DFT results

Formula & Symmetry & Case & Theory & me* [m₀] \\
\hline
NiAs-type MgTe & P63/mmc & - & r2SCAN+rVV10 & 0.30 \\
Ag1 Br5 Fe1 Rb1 & C2/c, #15 & - & r2SCAN+U+rVV10 & 15.00 \\
Au1 Cd1 Cs1 Se2 & Cmme, #67 & - & r2SCAN+rVV10 & 0.37 \\
CsNaZn2P2 & P4mm & - & r2SCAN & 0.20 \\
KBe2AsH2 & Cmcm & - & r2SCAN & 0.64 \\
As1 Ca2 K2 P1 & P4mm, #99 & - & rMS-RPBEl & 0.28 \\
Li4 O6 Ru1 Sn1 & C2, #5 & - & r2SCAN & 5.20 \\
Br8 Ga2 Mg3 & C2/m, #12 & - & r2SCAN+rVV10 & 0.63 \\
C4H12F2Ga2N2O8P2 & P-1 & - & r2SCAN+rVV10 & 0.72 \\
chalcopyrite AgGaSe2 & I-42d & - & r2SCAN+rVV10 & 0.11 \\
Al4 As3 Ga1 N1 P1 & Cm, #8 & - & r2SCAN & 0.17 \\
F6 K1 Mo1 Pb1 & P-31c, #163 & - & r2SCAN+U & 3.80 \\
Ac1 Li1 O5 Te1 & C2/c, #15 & - & r2SCAN & 0.59 \\
Cd1 Cu1 Na1 S2 & P3m1, #156 & 6 GPa & HSE06 & 0.22 \\
Ge2 Hf1 O8 Si1 & Pmmm, #47 & using the Ge2TiSiO8 cell parameters & PBEsol & 0.50 \\
Po4 Ta1 Tl3 & I-43m, #217 & - & r2SCAN+rVV10 & 0.71 \\
cubic potassium hexafluoromanganate & - & - & r2SCAN+U & 5.40 \\
Ac1 Hg1 I1 O6 & P312, #149 & - & r2SCAN & 0.45 \\
Cl6 Li2 Te1 & P-31m, #162 & free-standing 2D crystal, 2-layer & r2SCAN+D3(BJ) & 1.07 \\
Br7 S1 Sb3 & Cm, #8 & - & r2SCAN+rVV10 & 0.47 \\
Ba2 In1 Se5 Ti1 & Cmc2_1, #36 & - & r2SCAN+rVV10 & 5.80 \\
F6 K1 Rb2 & Pm, #6 & - & r2SCAN & 5.50 \\
Cu1 Na1 S3 Th1 & Cmcm, #63 & - & r2SCAN & 1.20 \\
Sr3WO6 (tristrontium tungstate) & Fm-3m, #225 & 3 GPa & mBJ & 1.03 \\